DFT results

When ScCr2As2 [P4/nmm] is calculated with r²SCAN+rVV10, the volume per atom is 17.1 Å³ per atom.
When La3CO2 [P-3m1] is calculated with r2SCAN, the R at λ = 450 nm is 17 %, the R at λ = 550 nm is 20 %, the R at λ = 633 nm is 20 % and the R at λ = 650 nm is 19 %.